[PBEsol] CuF2O2Sr2 (space group I4/mmm, #139): volume of the conventional unit cell = 194.6 Å³, number of formula units Z = 2
[r2SCAN] AlBiInSb (space group Pmm2, #25): unit cell volume (4 atoms) = 134.8 Å³
[HSE06] Au2Ga2La3 (space group C2/m, #12): unit-cell volume = 378.3 Å³, number of formula units Z = 2
[PBEsol] CuNiSe8Zn4 (space group F-43m, #216): conventional cell volume = 1112 Å³, number of atoms in the cell = 56, volume per atom = 19.85 Å³
[PET-OMAD-S (machine-learned potential)] HfAl12 (space group Fm-3m): unit-cell volume (Z = 4) = 1257 Å³
[r2SCAN] Cu4MnSe3Te (space group Cm, #8): cell volume V (18 atoms) = 366.5 Å³
[optB88-vdW] iron disilicide (space group P4/mmm, #123): conventional cell volume (3 atoms) = 38.46 Å³
[r2SCAN+D3(BJ)] RhRuSn4 (space group I422, #97): unit cell volume (12 atoms) = 231.9 Å³
[PBEsol] copper(II) tantalate (space group P-42_1m, #113): conventional cell volume = 204.5 Å³, number of atoms in the cell = 18
[r2SCAN+rVV10] CrV (space group Pm-3m, #221): unit cell volume = 24.10 Å³, number of formula units Z = 1, volume per atom = 12.05 Å³
[r2SCAN+U] mercury(II) molybdate (space group P-1, #2): unit-cell volume = 164.2 Å³, number of atoms in the cell = 12
[r2SCAN+U] Cs2AgCeI6 (space group Fm-3m): unit cell volume = 1857 Å³, number of formula units Z = 4
[PBEsol] BaSb2 (space group P2_1/m, #11): cell volume V (6 atoms) = 205.0 Å³
[r2SCAN] Mg4PdCu3 (space group P4/mmm): volume of the conventional unit cell = 122.7 Å³, number of formula units Z = 1
[HSEsol] CuGeMn2 (space group P4/mmm, #123) (remark: doubtful: it relaxed to a cell whose proportions differ from the given one's by over 8%): unit cell volume = 58.68 Å³, number of formula units Z = 1, volume per atom = 14.67 Å³
[PBEsol] CTaTi2 (space group Cmmm, #65): volume of the unit cell (8 atoms) = 112.3 Å³